DFT (PBEsol) predicts that Sm2Mn3Sb4S12 (C2/m) (remark: in its own antiferromagnetic order; 4f moments left out) has a net magnetic moment of 0.00 μB per formula unit.